Calculated properties

NiPt2Fe (P4/mmm)
functional: HSE
density of states within about 0.4 eV of the Fermi energy: 0.306 states/eV per atom
DOS spin polarization near E_F: -44.48 %
maximum local spin moment: 3.745 μB

Bi2O2Te (I4/mmm)
functional: GGA-PBEsol
density of states within about 0.4 eV of the Fermi energy: 0.073 states/eV per atom

VS2 (P42/mnm)
functional: LDA
density of states within about 0.4 eV of the Fermi energy: 0.817 states/eV per atom

Mg2PdAu6 (C2/m), point defect Pb_Mg, 1/8 substitution
functional: GGA-PBEsol
density of states within about 0.4 eV of the Fermi energy: 0.291 states/eV per atom

Ti3IrO (Cmcm)
functional: r2SCAN+rVV10
density of states within about 0.4 eV of the Fermi energy: 0.629 states/eV per atom

ordered HfTaS2.5Se1.5 (P3m1), pressurized to 3 GPa
functional: r2SCAN+D3(BJ)
density of states within about 0.4 eV of the Fermi energy: 0.322 states/eV per atom

MoSe2F (R-3m)
functional: LDA
remark: doubtful: the cell's symmetry or starting geometry may have kept it from a lower structure
density of states within about 0.4 eV of the Fermi energy: 0.523 states/eV per atom

Ir2PdPtO8 (Immm)
functional: PBEsol+SOC
density of states within about 0.4 eV of the Fermi energy: 0.584 states/eV per atom

WCo3Ni4 (I4/mmm), point defect Mn_Co (next to 4 Co and 8 Ni), 1/12 substitution
functional: r²SCAN
density of states within about 0.4 eV of the Fermi energy: 0.785 states/eV per atom
DOS spin polarization near E_F: -38.14 %
M_tot per cell: 28.19 μB
maximum local spin moment: 3.753 μB

VTaSe4 (P2/c)
functional: r²SCAN
remark: doubtful: the cells may be in different spin or electronic states, so their differences needn't come from the stated change
density of states within about 0.4 eV of the Fermi energy: 0.430 states/eV per atom

Ti6HfNb2In3 (Cmmm), +1.2% biaxial strain in the (001) plane
functional: TASK
density of states within about 0.4 eV of the Fermi energy: 0.992 states/eV per atom

ordered Ta0.5Nb0.5C (Pm)
functional: WC
density of states within about 0.4 eV of the Fermi energy: 0.343 states/eV per atom